First-principles data

Mn2GeAl (space group P4/mmm) by HSE03 (remark: other calculations of this phase find no net moment) -> total magnetic moment 6.06 μB per formula unit
CrFeP2 (space group P21/m) by r2SCAN meta-GGA -> total magnetic moment 0.00 μB per formula unit
Fe3GeSi2 (space group P6/mmm) by r2SCAN meta-GGA -> total magnetic moment 0.00 μB per formula unit
lithium nitrate (space group R-3c) by r2SCAN meta-GGA -> total magnetic moment 0.00 μB per formula unit
Ti2Ta3Mo4 (space group I4/mmm) by r2SCAN meta-GGA (remark: the magnetic order is undecided) -> total magnetic moment 0.79 μB per formula unit
Sr2CePuO6 (space group P21/c) by r2SCAN+U -> total magnetic moment 4.0 μB per formula unit
CaSn(CO3)2 (space group P21212) by r2SCAN meta-GGA -> total magnetic moment 0.00 μB per formula unit
ScAsSe (space group P4/nmm) by r2SCAN meta-GGA -> total magnetic moment 0.00 μB per formula unit
CsLi7Fe2O6 (space group C2/m) by r2SCAN meta-GGA -> total magnetic moment 0.00 μB per formula unit
Ni5Pd (space group R32) by AM05 (remark: another spin order may be lower) -> total magnetic moment 3.58 μB per formula unit
NiPd6Au5 (space group Immm) by r2SCAN meta-GGA -> total magnetic moment 1.79 μB per formula unit
GaNi3 (space group R-3m) by TM (remark: another spin order may be lower) -> total magnetic moment 0.69 μB per formula unit